[r2SCAN+rVV10] HgIn4As4Se (R3m), at 300 K: median phonon group velocity (heat-carrying modes, minimum-κ direction) = 1.6 km/s, median lifetime of heat-carrying phonons along the direction of lowest thermal conductivity = 24 ps
[a dielectric-dependent hybrid with spin–orbit coupling] β-AlxIn1−xGaO3 (x = 0.75)/β-Al1.5In0.25Ga0.25O3 heterostructure, (001) orientation, at the in-plane lattice constant of β-Al1.5In0.5O3: conduction band offset ΔEc (positive if lower in the first layer) = 0.425 eV, calculated energy gap of the first layer = 5.49 eV, calculated energy gap of the second layer = 6.21 eV
[r²SCAN] tetragonal CuPdSrSi2 (I-4m2): density of states at the Fermi level = 0.42 per eV per atom
[HSE] monoclinic VLiO2 (C2/m): high-frequency dielectric constant ε∞ = 4.41, RI = 2.10, refractive index anisotropy (Δn) = 0.471, reflectance in the transparent region below the gap = 0.126, electronic polarizability αe = 4.54 Å³ per formula unit
[r2SCAN+rVV10] R-3m Sb(01-15) on P21/m V2O5(001): shortest nearest-neighbor distance across the interface = 2.46 Å, interface dipole potential = -3.12 eV
[r2SCAN+rVV10 and r2SCAN] rhombohedral ScBiTe3 (R3m): maximum e33 over all directions = 1.08 C/m2, maximum longitudinal piezoelectric strain constant = 20.4 pC/N, maximum shear piezoelectric response d_shear = 26.3 pC/N, hydrostatic charge coefficient dh (absolute value) = 24.3 pC/N, maximum longitudinal g coefficient = 117 mV m/N, (k_t²)_max = 12.0 %
[r2SCAN+D3] a-Ge19Si12Te35.2Se33.8 (remark: a learned potential made the glass): form. energy = -0.125 eV per atom
[PET-OMat-S (machine-learned potential)] monoclinic ScTe2 (C2/m): volume per atom = 28 Å3/atom